{"compound": "hexagonal Zn₂La", "space_group": "P6₃/mmc", "method": "r2SCAN", "unit cell volume (Z = 4) [Å³]": 250.0, "volume per atom [Å³]": 20.83}
{"compound": "tetragonal AuIrSc₄", "space_group": "P4/mmm", "method": "PET-OMat-S (machine-learned potential)", "unit cell volume [Å³]": 124.7, "number of formula units Z": 1}
{"compound": "rhombohedral Ge₈S₃SeTe₄", "space_group": "R-3m", "method": "PBEsol", "unit cell volume (hexagonal axes) [Å³]": 1084, "number of formula units Z": 3, "volume per atom [Å³]": 22.59}
{"compound": "monoclinic BiAuAgK₄Sb", "space_group": "Cm", "method": "PET-OMat-S+D3(BJ) (machine-learned potential)", "unit cell volume [Å³]": 532.5, "number of formula units Z": 2}